First-principles data

| Compound | Symmetry | Functional | Unscreened plasma energy of free electrons [eV] | Lowest plasmon [eV] | Plasmonic quality −ε1/ε2 at 633 nm | Sunlight absorbed by an opaque piece [%] | Daylight through a 10 nm film [%] | Mean interband ε2 from 800 to 2500 nm |
|---|---|---|---|---|---|---|---|---|
| Al4Ca3Cu4 | I-43m, no. 217 | DFT (r2SCAN) | 2.96 | 11.67 | 0.45 | 38 | 24 | 40 |